Computed values

Compound	Space group	Case	Functional	Remark	Transition level ε(1+/2+) measured from the VBM [eV]	Transition level ε(1+/2+) measured down from the CBM [eV]	Transition level ε(0/1+) measured from the VBM [eV]	Transition level ε(0/1+) measured down from the CBM [eV]
zinc-blende gallium phosphide	F-43m, no. 216	Ga self-interstitial (Ga_i)	HSE06	further charges may be stable	0.70	1.56	2.23	0.03